{"compound": "AsPO5", "space_group": "Cc", "method": "r2SCAN+D3(BJ)-ATM", "unit cell volume [Å³]": 380.8, "number of formula units Z": 4}
{"compound": "SiSe", "space_group": "P-1", "method": "r2SCAN+rVV10", "volume of the conventional unit cell [Å³]": 1982, "number of atoms in the cell": 80}
{"compound": "RuPuCsO6", "space_group": "P-1", "method": "r²SCAN", "volume of the conventional unit cell [Å³]": 295.7, "number of formula units Z": 2, "volume per atom [Å³]": 16.43}
{"compound": "In2ScYN4", "space_group": "Cmmm", "method": "TM", "unit cell volume (16 atoms) [Å³]": 206.2}
{"compound": "Al2BiLaO6", "space_group": "Pmc21", "method": "HSE06", "cell volume (Z = 2) [Å³]": 218.8}
{"compound": "Ag2CdTiS2Te2", "space_group": "Fmm2", "method": "r²SCAN", "unit cell volume [Å³]": 878.9, "number of atoms in the cell": 32}
{"compound": "AlWN2", "space_group": "P3m1", "method": "PBEsol", "unit cell volume [Å³]": 44.03, "number of atoms in the cell": 4, "volume per atom [Å³]": 11.01}
{"compound": "InCuAgAu2", "space_group": "R3m", "method": "r²SCAN", "cell volume V (hexagonal axes, Z = 3) [Å³]": 261.1}
{"compound": "BiPtSr", "space_group": "P-6m2", "method": "r2SCAN+rVV10", "unit-cell volume [Å³]": 82.56, "number of formula units Z": 1, "volume per atom [Å³]": 27.52}
{"compound": "AgCs2SbCl6 double perovskite", "method": "r2SCAN-L", "unit-cell volume [Å³]": 1226, "number of formula units Z": 4}
{"compound": "RuPbO3", "space_group": "Pm-3m", "method": "PBE", "remark": "doubtful", "volume of the conventional unit cell (5 atoms) [Å³]": 63.50, "volume per atom [Å³]": 12.70}
{"compound": "Cd4Se2STe", "space_group": "Cm", "method": "r²SCAN", "volume of the conventional unit cell (16 atoms) [Å³]": 472.1, "volume per atom [Å³]": 29.51}
{"compound": "In3Ag3Ni4", "space_group": "P2/m", "method": "MACE-MPA-0 (machine-learned potential)", "conventional cell volume (10 atoms) [Å³]": 174.2}
{"compound": "ZnLiKO2", "space_group": "P3m1", "method": "MACE-MPA-0 (machine-learned potential)", "unit cell volume [Å³]": 65.58, "number of formula units Z": 1, "volume per atom [Å³]": 13.12}
{"compound": "La2TeI", "space_group": "R-3m", "method": "r2SCAN+rVV10", "unit cell volume (hexagonal axes) [Å³]": 404.5, "number of atoms in the cell": 12, "volume per atom [Å³]": 33.71}
{"compound": "Cu4CoZr", "space_group": "F-43m", "method": "EAM (force field)", "cell volume V (Z = 4) [Å³]": 306.2}
{"compound": "Ga3Ir2Fe", "space_group": "P4/mmm", "method": "PET-OMat-S (machine-learned potential)", "cell volume V [Å³]": 81.02, "number of atoms in the cell": 6, "volume per atom [Å³]": 13.50}
{"compound": "Ni4Pt2FeMn", "space_group": "P-4m2", "method": "PBEsol", "cell volume V [Å³]": 191.2, "number of formula units Z": 2, "volume per atom [Å³]": 11.95}
{"compound": "NbHf", "space_group": "C2/m", "method": "PBEsol", "cell volume V (16 atoms) [Å³]": 312.8}
{"compound": "SnZn2O4", "space_group": "Cmmm", "method": "HSE06", "cell volume V (Z = 2) [Å³]": 165.2}
{"compound": "D1a Ni4Mo", "method": "r²SCAN", "cell volume V (Z = 2) [Å³]": 113.2}
{"compound": "Na2SiO3", "space_group": "P63mc", "method": "r²SCAN", "unit cell volume [Å³]": 473.4, "number of formula units Z": 6}
{"compound": "AlBN2", "space_group": "P3m1", "method": "AM05", "volume of the conventional unit cell [Å³]": 32.76, "number of atoms in the cell": 4, "volume per atom [Å³]": 8.191}
{"compound": "K2Au2SnS4", "space_group": "P-1", "method": "r2SCAN+rVV10", "unit-cell volume [Å³]": 475.0, "number of atoms in the cell": 18, "volume per atom [Å³]": 26.39}